Mn2TlRb3Br8 (space group P-3m1) | r²SCAN+U+rVV10 | electron eff. mass (ab plane) 2.0 m_0 | electron mass parallel to the c-axis 12 m_0
CdMg4Se5 (space group P3m1) | derived from AMSET without the carriers' screening of phonons (r²SCAN's bands fitted to HSE06's, with spin-orbit coupling), and from the phonons' Boltzmann equation (r²SCAN) | maximum n-type thermoelectric figure of merit at 900 K (κL scaled from 300 K) 0.076
PtCo3Sc4 (space group Pmmm) | r2SCAN (remark: metallic, and in good metals electrons carry most of the heat) | ratio of bulk modulus to shear modulus 1.72 | longitudinal wave speed cL 5.32 km s⁻¹ | transverse sound velocity 3.05 km s⁻¹ | average elastic wave velocity vm 3.39 km s⁻¹ | characteristic Debye temperature Θ 399 K | minimum lattice thermal conductivity 0.99 W/mK
PtSi3P2 (space group P1), hydrogen interstitial (H_i), at the chemical potential limit most favorable to the defect | r²SCAN with HSE06 band edges (remark: further charges may be stable) | midgap formation energy 1.38 eV
La6As4P (space group Cmcm) | r²SCAN+rVV10 | E_form -1.62 eV atom⁻¹
Y4SiSeS2 (space group P2/m) | r2SCAN | mean energy of the filled sulfur 3p states measured from the Fermi level -5.19 eV
Hf3Ru (space group Immm) | r2SCAN | softest optical mode frequency at q = 0 (negative if unstable) 86.49 cm⁻¹
Ba2SrCaRh (space group P4/mmm) | r2SCAN | cell volume per atom 43.8 Å3/atom
Ba3NF3 (space group P21/m), hydrogen interstitial (H_i), host decomposition products as atomic reservoirs | r²SCAN with HSE06 band edges | midgap formation energy -0.08 eV
InCs3O3 (space group P21/c), at a temperature of 300 K | r²SCAN+rVV10 | 50% thermal conductivity accumulation frequency 25 cm⁻¹ | 90% thermal conductivity accumulation frequency 106 cm⁻¹
Rh2RuV (space group P4/mmm) | r2SCAN (remark: metallic, and in good metals electrons carry most of the heat) | ratio of bulk modulus to shear modulus 1.72 | longitudinal wave speed cL 6.79 km s⁻¹ | transverse sound velocity 3.88 km s⁻¹ | average elastic wave velocity vm 4.31 km s⁻¹ | characteristic Debye temperature Θ 540 K | minimum lattice thermal conductivity 1.4 W/mK
Pd5Sc6Sb (space group Cmmm) | r2SCAN | cell volume per atom 18.7 Å3/atom
NaBiIn2Cl6 (space group P21/c) | r²SCAN+rVV10 | energy above the convex hull 91 meV atom⁻¹ | cohesive energy 3.00 eV atom⁻¹ | crystallographic density Dx 3.95 g cm⁻³ | formation energy with SOC -1.272 eV atom⁻¹
antimony sulfide bromide (SbSBr) (space group Pnma), CB electrons | r²SCAN + spin-orbit coupling | thermoelectric power at 300 K and a carrier density of 1e+18 cm⁻³ -565 uV/K | thermoelectric power at 300 K and a carrier density of 1e+19 cm⁻³ -367 uV/K | thermoelectric power at 300 K and a carrier density of 1e+20 cm⁻³ -176 uV/K | thermoelectric power at 300 K and a carrier density of 1e+21 cm⁻³ -25 uV/K
Eu3U2O10 (space group C2/m) | HSE06 | computed lowest direct bandgap 1.66 eV
Pb2TeS (space group P4/mmm) | SCAN | cell volume per atom 30.6 Å3/atom
amorphous Zr52W48 | r2SCAN (remark: a learned potential made the glass) | dens. 11.377 g cm⁻³ | mean coordination number ⟨r⟩ 12.593 | average nearest-neighbor bond length 3.059 Å | energy of formation ΔEf 0.232 eV atom⁻¹
Co6Ge5Al (space group Cmmm) | PBEsol | cell volume per atom 11.8 Å3/atom
cerium disulfide (CeS2) (space group Pnma), at a temperature of 300 K | r2SCAN | cubic anharmonic force as a percentage of the harmonic force at classical thermal displacements 17 | percent of heat-carrying phonon scattering due to four-phonon processes 5 | percentage contribution of tunneling to thermal conductivity 7
CrB-type calcium monosilicide (110) surface, outermost layer Ca, subsurface Si | r2SCAN | surface relaxation Δz of the outer Ca atoms (relative to the slab center, outward positive) -0.10 Å
CoPbK2O4 (space group I-4) | r²SCAN+U | site-resolved magnetic moment (Co) 2.48 μB | site-resolved magnetic moment (O) 0.05 μB
ZrScBa2Se6 (space group Fm-3m) | r²SCAN+rVV10 | volume-normalised absorption cross-section of a small spherical particle in water over 400–700 nm 9.4 μm²/μm³ | volume-normalised absorption cross-section of a small spherical particle in water over 700–1350 nm 2.0 μm²/μm³
Al2GeTe (space group I-42d) | r²SCAN+rVV10, quasi-harmonic to first order | r2SCAN-calculated average linear thermal expansivity at T = 300 K 5.9 10⁻⁶/K | average linear thermal expansion coefficient from 300 to 1000 K calculated with r2SCAN 6.6 10⁻⁶/K | Grüneisen γ (300 K, r²SCAN) 0.71 | r2SCAN thermal pressure coefficient at 300 K 1.00 MPa/K
Fd-3m ZnAl2O4(111) on Pmc21 ScAlN2(100) [wurtzite (11-20)] | r²SCAN+rVV10 | shortest interatomic distance across the interface 1.75 Å